First-principles data

Task: estimate the r²SCAN + SOC result for HfAlCuS4 (Imma).
Answer: r²SCAN energy gap with spin-orbit interaction 0.37 eV

Q: What does DFT-r2SCAN give for spinel Sc2ZnO4?
A: The lattice thermal conductivity along the a axis at 300 K from the Boltzmann transport equation with r2SCAN is 15.26 W/(m·K), the lattice thermal cond. κ_latt ∥ b (T = 300 K, r2SCAN, Boltzmann eq.) is 15.26 W/(m·K), the c-axis lattice thermal conductivity at 300 K from the Boltzmann transport equation with r2SCAN is 15.26 W/(m·K), the phonon mean-free-path at a normalised accumulated thermal conductivity of 0.5 at 300 K (Peierls–Boltzmann equation, r²SCAN) is 98.6 nm, the mean κ_lat at 300 K with no phonon–isotope scattering (r2SCAN phonon BTE) is 15.47 W/(m·K) and the four-phonon (4ph) share of scattering among the phonons responsible for heat transport at 300 K from the Peierls–Boltzmann equation in r2SCAN is 5.1 %.

Q: What does DFT-r2SCAN give for Zn3La4Si (P4/mmm)?
A: The G is 18.0 GPa, the modulus of elasticity is 48.3 GPa, the transverse contraction ratio is 0.34, the D_calc is 6.13 g cm⁻³, the inverse volume compressibility is 49.9 GPa and the universal anisotropy index A^U is 0.76.

Q: What does DFT-r2SCAN give for Sn5Fe3La2 (C2/m)?
A: The La 5d PDOS per atom integrated over occupied states is 2.3, the occupied La 5d band center relative to the Fermi level is -2.42 eV, the La 4f PDOS per atom integrated over occupied states is 0.2, the occupied La 4f band center relative to the Fermi level is -1.46 eV, the Fe 3d PDOS per atom integrated over occupied states is 6.8 and the occupied Fe 3d band center relative to the Fermi level is -2.51 eV.

Task: estimate the DFT-HSE06 result for Sn3ZnIr4Ca2 (P-4m2).
Answer: ΔH_f -0.49 eV per atom

Q: What does DFT-r2SCAN give for ScMn4As2 (P42/mnm)?
A: The EFG V_zz (Sc) is 1.38 ×10²¹ V/m², the quadrupole asymmetry parameter for scandium is 0.44, the Sc quadrupolar coupling constant C_Q (absolute value) is 7.35 MHz, the highest nuclear quadrupole resonance frequency of scandium is 1.54 MHz, the EFG V_zz (Mn) is -4.85 ×10²¹ V/m² and the quadrupole asymmetry parameter for manganese is 0.13.

Q: What does r²SCAN+U give for NbFeMn2O6 (R3) (at a temperature of 600 K)?
A: The κ_L along a in a single 100 nm grain is 2.5 W/(m·K), the intragrain lattice thermal conductivity along b for a grain size of 100 nm is 2.5 W/(m·K) and the c-axis κ_ph within one 100 nm crystallite is 2.2 W/(m·K).

Q: What does r²SCAN+rVV10 give for Tl2Pb3HfSe6 (C2/m)?
A: The formation energy relative to the convex hull is 48 meV per atom, the cohesive energy E_c is 3.88 eV per atom, the D_calc is 8.16 g cm⁻³ and the formation energy per atom including spin-orbit coupling is -0.735 eV per atom.

Task: estimate the DFT-r2SCAN result for rock-salt YP (Fm-3m).
Answer: ε_2 at 0.5 eV excluding the intraband (Drude) term 0.38, ε_2 at 0.75 eV excluding the intraband (Drude) term 0.83, ε_2 at 1 eV excluding the intraband (Drude) term 7.7, ε_2 at 1.25 eV excluding the intraband (Drude) term 10, ε_2 at 1.5 eV excluding the intraband (Drude) term 11 and ε_2 at 2 eV excluding the intraband (Drude) term 10

Task: estimate the DFT-r2SCAN result for AlMn6Si (P4/mmm).
Answer: B_0 126 GPa

Task: estimate the HSE06 + SOC result for mobile holes (h⁺) in IrLaBa3O6 (R-3c) (remark: The holes are so heavy that they may hop rather than move in bands, which the calculation assumes).
Answer: max. power factor/τ (T = 300 K) 5.9 ×10¹⁰ W/(m K² s), max. power factor/τ (T = 600 K) 5.0 ×10¹⁰ W/(m K² s) and max. power factor/τ (T = 900 K) 4.1 ×10¹⁰ W/(m K² s)

Task: estimate the DFT-r2SCAN result for InIr (C2/m).
Answer: DOS at E_F with SOC 0.53 per eV per atom

Task: estimate the DFT-r2SCAN result for CuHf (P4/nmm) (remark: metallic, and in good metals electrons carry most of the heat).
Answer: bulk/shear modulus ratio 2.33, longitudinal sound velocity 4.21 km s⁻¹, transverse sound velocity 2.20 km s⁻¹, average speed of sound 2.46 km s⁻¹, characteristic Debye temperature Θ 287 K and glass limit of κ_lat 0.73 W/(m·K)

Q: What does DFT-HSE06 give for electrons in SmCuSn (P63mc)?
A: The Seebeck coefficient at 900 K and a carrier concentration of 1e+18 cm⁻³ is -27 uV/K, the Seebeck coefficient at 900 K and a carrier concentration of 1e+19 cm⁻³ is -27 uV/K, the Seebeck coefficient at 900 K and a carrier concentration of 1e+20 cm⁻³ is -29 uV/K and the Seebeck coefficient at 900 K and a carrier concentration of 1e+21 cm⁻³ is -37 uV/K.

Task: estimate the DFT-r2SCAN result for TiSc2GeN2 (P63/mmc).
Answer: V/N 13.1 Å3/atom

Task: estimate the DFT-r2SCAN result for Al5Co4Nb (P4/mmm).
Answer: EFG V_zz (Nb) 5.63 ×10²¹ V/m², quadrupole asymmetry parameter for niobium 0.03, Nb quadrupolar coupling constant C_Q (absolute value) 43.6 MHz and highest nuclear quadrupole resonance frequency of niobium 7.27 MHz

Task: estimate the r²SCAN+rVV10 with HSE06 band edges result for a missing Cd atom in CdHgS2 (Pna21).
Answer: zero-phonon line (ZPL) for hole capture at q = +1 0.70 eV and Franck–Condon relaxation energy on hole trapping by the +1 charge state 1.06 eV

Q: What does DFT-r2SCAN give for RuU2C2 (I4/mmm)?
A: The stiffness matrix element C11 is 247 GPa, the stiffness matrix element C12 is 177 GPa, the stiffness matrix element C13 is 102 GPa, the stiffness matrix element C33 is 385 GPa, the stiffness matrix element C44 is 27.2 GPa and the stiffness matrix element C66 is 85.7 GPa.

Task: estimate the r²SCAN+rVV10 result for C2/m ZnV2O6(201) on P63/mmc MoTe2(0001).
Answer: work of separation 0.288 J m⁻², minimum interfacial distance 3.06 angstrom and interfacial dipole shift 1.26 eV

Task: estimate the r²SCAN with HSE06 band edges result for S on Zn's site in MgZn3S4 (I-42m) (site 4d at 0 0.5 0.25) (remark: further charges may be stable).
Answer: zero-phonon line (ZPL) for hole capture at q = -1 1.95 eV, Franck–Condon relaxation energy on hole trapping by the -1 charge state 0.86 eV, mean phonon energy of the q → q + 1 hole-capture transition with q = -1 19 meV, lower-bound estimate of the Huang–Rhys parameter S for hole trapping in charge state -1 45.1, classical activation energy for non-radiative capture of a hole by the defect with charge -1 0.35 eV and luminescence band maximum for radiative capture of a hole by the defect with charge -1 1.09 eV

Q: What does DFT-r2SCAN give for AmCaBa2O6 (P21/c)?
A: The O 2p PDOS per atom integrated over occupied states is 4.9 and the occupied O 2p band center relative to the valence band maximum is -2.23 eV.

Task: estimate the HSE06 with r²SCAN's spin-orbit shift result for a bilayer with Mg(OH)2 on top of ZrNI.
Answer: calculated bandgap of ZrNI 1.17 eV and calculated bandgap of Mg(OH)2 4.69 eV

Q: What does DFT-r2SCAN give for ZnBeSi2P4 (I-4) (at a temperature of 300 K)?
A: The lattice contribution to the thermal conductivity is 39 W/(m·K), the isotope-pure lattice thermal conductivity (LTC) is 42 W/(m·K), the lattice thermal conductivity of a polycrystal with 100 nm grains is 11 W/(m·K), the thermal diffusivity due to phonons is 21 mm²/s, the C_V/V is 1.85 MJ/(m³ K) and the C_v-weighted anharmonic phonon linewidth as % of frequency is 0.37.

Task: estimate the DFT-r2SCAN result for AlB3As4 (R3m) (at 10 GPa).
Answer: lowest zone-center optical phonon frequency (negative if imaginary) 68.34 cm-1

Task: estimate the DFT-r2SCAN result for AlLi2K3F9 (P-3m1).
Answer: K 3p PDOS per atom integrated over occupied states 6.0, occupied K 3p band center relative to the Fermi level -9.28 eV, Al 3p PDOS per atom integrated over occupied states 0.5, occupied Al 3p band center relative to the Fermi level -3.07 eV, F 2p PDOS per atom integrated over occupied states 5.7 and occupied F 2p band center relative to the Fermi level -1.59 eV

Task: estimate the DFT-PBEsol result for ZnSiN2 (R-3m) (at 6 GPa).
Answer: lowest zone-center optical phonon frequency (negative if imaginary) 110.5 cm-1, direction-averaged lattice contribution to the thermal conductivity at 300 K 16.08 W/(m·K), in-plane (⊥ c) lattice thermal conductivity at 300 K 20.19 W/(m·K) and Tr(κ_L)/3 at 300 K with zero isotopic mass variance 16.58 W/(m·K)

Task: estimate the DFT-HSE06 result for V2MoCr (F-43m).
Answer: lowest zone-center optical phonon frequency (negative if imaginary) 253.1 cm-1

Task: estimate the DFT-HSE06 result for Al3Si10P3 (Pmm2).
Answer: calculated band gap E_g 1.27 eV

Q: What does DFT-r2SCAN give for MoPd2Cu (P4/mmm)?
A: The Mo 4d PDOS per atom integrated over occupied states is 5.1, the occupied Mo 4d band center relative to the Fermi level is -2.64 eV, the Pd 4d PDOS per atom integrated over occupied states is 9.2, the occupied Pd 4d band center relative to the Fermi level is -3.41 eV, the Cu 3d PDOS per atom integrated over occupied states is 9.8 and the occupied Cu 3d band center relative to the Fermi level is -2.25 eV.

Q: What does DFT-HSE06 give for the (100) Bi2Sr2Ba2O surface (I4/mmm) (Bi2Sr2Ba2O termination above Bi2Sr2Ba2O, from the bulk band edges)?
A: The surface ionization potential is 3.29 eV.

Task: estimate the HSE06 with r²SCAN's spin-orbit shift result for a bilayer with MoTeSe on top of ZrS2.
Answer: calculated bandgap of ZrS2 1.98 eV and calculated bandgap of MoTeSe 1.59 eV

Q: What does r²SCAN+rVV10 give for TlNaK2P2 (Ibam)?
A: The V/N is 27.5 Å3/atom.